crystal & space group & system & functional & remark & result & expt. \\
\hline
NdSb & #123 & - & r²SCAN+rVV10 & - & formation enthalpy -1.12 eV atom⁻¹ & NdSb (NaCl type, Fm-3m): formation enthalpy -58.8 kcal/mol \\
NaLi2LaCl6 & #146 & - & r²SCAN & - & calculated minimum direct band gap 4.98 eV & - \\
hexagonal Ti5Si3 & - & - & r²SCAN & - & magnetic moment 0.00 μB per atom & - \\
Ba2CaBi2 & P-3m1 & - & PET-OMAD-S (machine-learned potential) & - & formation enthalpy -0.87 eV atom⁻¹ & - \\
Zr3C & #166 & - & r²SCAN & - & distance to the convex hull 82 meV per atom; cohesive energy of the solid 6.64 eV atom⁻¹; ρ 6.28 g/cm³ & - \\
Cs2NaVF6 & #12 & - & r²SCAN+U & - & mean Bader charge on cesium atoms 0.92 e; mean Bader charge on sodium atoms 0.90 e; mean Bader charge on vanadium atoms 2.10 e; mean Bader charge on fluorine atoms -0.81 e & - \\
YBiTeO6 & #163 & free holes & HSE06 + spin-orbit coupling & - & maximum power factor divided by relaxation time at 600 K 19 ×10¹⁰ W/(m K² s); maximum power factor divided by relaxation time at 900 K 29 ×10¹⁰ W/(m K² s) & - \\
MgHgSe2 & #122 & - & r²SCANh & - & volume per atom 27.6 Å^3/atom & - \\
SmSF & #129 & 300 K & r²SCAN & - & median mean free path (MFP) of heat-conducting phonons 26 nm; median group velocity of heat-carrying phonons 2.8 km/s; median heat-carrier lifetime 8.8 ps & - \\
LiScTe2 & P-3m1 & - & HSE & - & C13 15.77 GPa; C33 62.47 GPa; C44 22.62 GPa; ν_H 0.221; polycrystalline longitudinal sound velocity 3.795 km/s; isotropic aggregate V_S 2.272 km/s & - \\
delafossite CuInO2 & - & strained +1.2% in shear between [0001] and [1-100] & PBE0 & - & lowest optical phonon frequency at Γ (imaginary shown as negative) 125.8 cm⁻¹ & - \\
Mg3Hf2ZrN6 & #12 & - & r²SCAN & - & mean Bader charge on magnesium atoms 1.72 e; mean Bader charge on hafnium atoms 2.37 e; mean Bader charge on zirconium atoms 2.33 e; mean Bader charge on nitrogen atoms -2.04 e & - \\
B6P2AsSb3 & #156 & - & r²SCAN & - & lowest optical phonon frequency at Γ (imaginary shown as negative) 65.65 cm⁻¹ & - \\
PbSi5C4Ge2 & #156 & - & SevenNet-0 (machine-learned potential) & doubtful: it relaxed to a cell whose proportions differ from the given one's by over 8% & formation enthalpy 0.35 eV atom⁻¹ & - \\
cubic BaZrO3 & - & Ba on the Zr site (Ba_Zr) & HSE & - & E(-2/0) - E_VBM 1.46 eV; E_CBM - E(-2/0) 3.23 eV & - \\
Zr4N & #221 & neutral Zr-site vacancy (V_Zr) (12-fold site), 40-site supercell, μ_N at the N-rich limit & GGA-PBEsol & doubtful & ΔE_f 1.30 eV & - \\
SrPbSSe & R3m & - & PET-OMAD-S (machine-learned potential) & - & lowest optical phonon frequency at Γ (imaginary shown as negative) 56.07 cm⁻¹; mean κ_lat (T = 300 K) 1.380 W/mK; lattice thermal conductivity κ_⊥ (normal to c) at 300 K 1.331 W/mK; κ_ph ∥ c at 300 K 1.477 W/mK; Tr(κ_L)/3 at 300 K with zero isotopic mass variance 1.384 W/mK & - \\
C & Fd-3m & - & HSEsol & - & highest zone-centre mode frequency (LO/TO splitting included) 1382 cm⁻¹ & zone-centre LO phonon 39.9 THz (diamond, 300 K, degenerate TO/LO mode, Raman spectroscopy) \\
Ca2BiHfO6 & #146 & - & r²SCAN & - & shear elastic modulus 61.6 GPa; elastic modulus (E) 160 GPa; Poisson coefficient 0.30; ρ 6.69 g/cm³; bulk modulus under hydrostatic loading 129 GPa; universal elastic anisotropy index 0.17 & - \\
tetragonal BaSrTi2O6(100) [perovskite (110)]/cubic InSb(110) heterointerface & - & - & r²SCAN+rVV10 with HSE06 band edges & - & band offset VBM(BaSrTi2O6) − VBM(InSb) -3.30 eV; band offset CBM(BaSrTi2O6) − CBM(InSb) -0.08 eV & - \\
MgSb4Te7 & #164 & - & r²SCAN+rVV10 & - & ρ 6.11 g/cm³; formation energy with respect to competing phases 5 meV per atom; cohesive energy of the solid 2.82 eV atom⁻¹ & - \\
Au6ZnSn2 & #65 & - & r²SCAN & - & Re ε_r at 633 nm wavelength -21; ε_2 at 633 nm 18 & - \\
IrCo2Cu2Al & #44 & external pressure of 6 GPa & GGA-PBEsol & - & lattice parameter along the a axis 4.096 Å; b 4.878 Å; lattice parameter c 7.097 Å; ρ 10.87 g/cm³; average nearest-neighbor distance ⟨d_NN⟩ 2.381 Å; minimum first-shell coordination distance d_min of Al 2.379 Å & - \\
CaLaCu2Si2 & #164 & - & r²SCAN & - & d_NN(Cu–Si) 2.38 Å; d_NN(Ca–Cu) 3.13 Å; d_NN(La–Si) 3.19 Å & - \\